Computed values

crystal	symmetry	method	result
PbSbNO2	P4/mmm	LDA	cell volume (Z = 1) 65.15 Å³
Hg$_3$PbBi	I4mm	r²SCAN+rVV10	cell volume (10 atoms) 263.2 Å³; volume per atom 26.32 Å³